r²SCAN run on K5Sr2O2 (Cmcm, no. 63) finished: unit-cell volume (Z = 8) = 3606 Å³
GFN1-xTB (tight binding) run on TaNb9 (P4/mmm, no. 123) finished: cell volume V (10 atoms) = 188.1 Å³, volume per atom = 18.81 Å³